Simulation summary

vdW-DF2 run on Cs2PdF6 (space group P-3m1, No. 164) finished: cell volume = 174.9 Å³, number of formula units Z = 1, volume per atom = 19.44 Å³
r2SCAN+D3(BJ) run on PdPtSTe (space group R3m, No. 160) finished: cell volume (hexagonal axes) = 237.4 Å³, number of atoms in the cell = 12, volume per atom = 19.78 Å³
EAM (force field) run on CoPt5Ni2 (space group I4/mmm, No. 139) finished: cell volume = 213.2 Å³, number of formula units Z = 2
MACE-MPA-0 (machine-learned potential) run on cubic perovskite CdTiO3 (space group Pm-3m, No. 221) finished: cell volume (Z = 1) = 58.90 Å³
r2SCAN+rVV10 run on Sr2CdS3 (space group P-3m1) finished: cell volume (Z = 1) = 147.4 Å³
PET-OMAD-S (machine-learned potential) run on BaCaCd2Ag2 (space group P-3m1, No. 164) finished: cell volume = 161.8 Å³, number of atoms in the cell = 6, volume per atom = 26.97 Å³
DFT-r2SCAN run on Ga2InB2P5 (space group Cm) finished: cell volume = 347.1 Å³, number of formula units Z = 2
rVV10 run on Bi2Se2Te (space group R3m, No. 160) finished: cell volume (hexagonal axes) = 478.0 Å³, number of formula units Z = 3, volume per atom = 31.87 Å³